Computed values

When V<sub>2</sub>NiAg<sub>2</sub>Te<sub>6</sub> [#2] is calculated with r2SCAN+rVV10, the E_above_hull is 125 meV atom⁻¹, the E<sub>coh</sub> is 3.53 eV per atom, the density of states at the Fermi level is 0.21 per eV per atom, the band-structure Sommerfeld coefficient γ<sub>band</sub> is 5.4 mJ/(mol K²), the volumetric mass density is 6.53 g cm⁻³ and the formation energy per atom including spin-orbit coupling is -0.235 eV per atom.
When CoCeOSe<sub>2</sub> [#12] is calculated with r2SCAN, the E_above_hull is 66 meV atom⁻¹, the E<sub>coh</sub> is 5.11 eV per atom, the density of states at the Fermi level is 0.55 per eV per atom, the band-structure Sommerfeld coefficient γ<sub>band</sub> is 6.50 mJ/(mol K²) and the volumetric mass density is 7.07 g cm⁻³.
We ran r2SCAN+rVV10 on NiNbTeSe [#53] and found that its E_above_hull is 38 meV atom⁻¹, its E<sub>coh</sub> is 4.84 eV per atom, its density of states at the Fermi level is 0.42 per eV per atom, its band-structure Sommerfeld coefficient γ<sub>band</sub> is 3.96 mJ/(mol K²), its volumetric mass density is 7.07 g cm⁻³ and its formation energy per atom including spin-orbit coupling is -0.609 eV per atom.
We ran r2SCAN on MnRhPt14 [Amm2] and found that its E_above_hull is 45 meV atom⁻¹, its E<sub>coh</sub> is 5.61 eV per atom, its density of states at the Fermi level is 1.52 per eV per atom, its band-structure Sommerfeld coefficient γ<sub>band</sub> is 57.1 mJ/(mol K²), its volumetric mass density is 19.76 g cm⁻³ and its formation energy per atom including spin-orbit coupling is -0.094 eV per atom.
We ran r2SCAN on Al<sub>12</sub>Pd<sub>6</sub>Sr [#166] and found that its E_above_hull is 72 meV atom⁻¹, its E<sub>coh</sub> is 4.29 eV per atom, its density of states at the Fermi level is 0.19 per eV per atom, its band-structure Sommerfeld coefficient γ<sub>band</sub> is 8.7 mJ/(mol K²) and its volumetric mass density is 5.34 g cm⁻³.
We ran r2SCAN on Zn<sub>5</sub>Pd<sub>3</sub> [#69] and found that its E_above_hull is 36 meV atom⁻¹, its E<sub>coh</sub> is 2.91 eV per atom, its density of states at the Fermi level is 0.33 per eV per atom, its band-structure Sommerfeld coefficient γ<sub>band</sub> is 6.32 mJ/(mol K²) and its volumetric mass density is 9.60 g cm⁻³.
We ran r2SCAN on Ga<sub>2</sub>IrMgBa [#123] and found that its E_above_hull is 1 meV atom⁻¹, its E<sub>coh</sub> is 3.86 eV per atom, its density of states at the Fermi level is 0.46 per eV per atom, its band-structure Sommerfeld coefficient γ<sub>band</sub> is 5.35 mJ/(mol K²), its volumetric mass density is 6.92 g cm⁻³ and its formation energy per atom including spin-orbit coupling is -0.542 eV per atom.
We ran r2SCAN on PdV<sub>2</sub>TiN [#123] and found that its E_above_hull is 37 meV atom⁻¹, its E<sub>coh</sub> is 5.48 eV per atom, its density of states at the Fermi level is 0.39 per eV per atom, its band-structure Sommerfeld coefficient γ<sub>band</sub> is 4.60 mJ/(mol K²) and its volumetric mass density is 7.00 g cm⁻³.
When CdK<sub>3</sub>F<sub>6</sub> [#14] is calculated with r2SCAN, the E_above_hull is 20 meV atom⁻¹, the E<sub>coh</sub> is 3.42 eV per atom, the density of states at the Fermi level is 0.96 per eV per atom, the band-structure Sommerfeld coefficient γ<sub>band</sub> is 22.6 mJ/(mol K²) and the volumetric mass density is 3.19 g cm⁻³.
We ran r2SCAN on Pt<sub>2</sub>MnMg [#123] and found that its E_above_hull is 16 meV atom⁻¹, its E<sub>coh</sub> is 4.90 eV per atom, its density of states at the Fermi level is 0.20 per eV per atom, its band-structure Sommerfeld coefficient γ<sub>band</sub> is 1.88 mJ/(mol K²), its volumetric mass density is 12.89 g cm⁻³ and its formation energy per atom including spin-orbit coupling is -0.788 eV per atom.
When CuAu2SnTe4 [I-42m] is calculated with r2SCAN+rVV10, the E_above_hull is 64 meV atom⁻¹, the E<sub>coh</sub> is 3.23 eV per atom, the density of states at the Fermi level is 0.43 per eV per atom, the band-structure Sommerfeld coefficient γ<sub>band</sub> is 8.00 mJ/(mol K²), the volumetric mass density is 7.58 g cm⁻³ and the formation energy per atom including spin-orbit coupling is -0.070 eV per atom.
We ran r2SCAN on Pd<sub>11</sub>Mn [#71] and found that its E_above_hull is 0.0 meV atom⁻¹, its E<sub>coh</sub> is 4.16 eV per atom, its density of states at the Fermi level is 1.02 per eV per atom, its band-structure Sommerfeld coefficient γ<sub>band</sub> is 28.8 mJ/(mol K²) and its volumetric mass density is 11.36 g cm⁻³.
We ran r2SCAN on Nb2Fe3Co [P63/mmc] and found that its E_above_hull is 52 meV atom⁻¹, its E<sub>coh</sub> is 5.31 eV per atom, its density of states at the Fermi level is 1.12 per eV per atom, its band-structure Sommerfeld coefficient γ<sub>band</sub> is 15.84 mJ/(mol K²) and its volumetric mass density is 8.40 g cm⁻³.
When Y3NiZn2 [Pnma] is calculated with r2SCAN, the E_above_hull is 28 meV atom⁻¹, the E<sub>coh</sub> is 3.68 eV per atom, the density of states at the Fermi level is 0.62 per eV per atom, the band-structure Sommerfeld coefficient γ<sub>band</sub> is 8.70 mJ/(mol K²) and the volumetric mass density is 5.67 g cm⁻³.
When beta-cobalt aluminide (CoAl) is calculated with r2SCAN, the E_above_hull is 0.0 meV atom⁻¹, the E<sub>coh</sub> is 4.70 eV per atom, the density of states at the Fermi level is 0.18 per eV per atom, the band-structure Sommerfeld coefficient γ<sub>band</sub> is 0.86 mJ/(mol K²) and the volumetric mass density is 6.27 g cm⁻³. In experiments on CoAl (Pm-3m), the density is 6.07 g/cm³ (pycnometric).
When Co7Ni [Fm-3m] is calculated with r2SCAN, the E_above_hull is 17 meV atom⁻¹, the E<sub>coh</sub> is 4.71 eV per atom, the density of states at the Fermi level is 0.77 per eV per atom, the band-structure Sommerfeld coefficient γ<sub>band</sub> is 14.56 mJ/(mol K²) and the volumetric mass density is 9.09 g cm⁻³.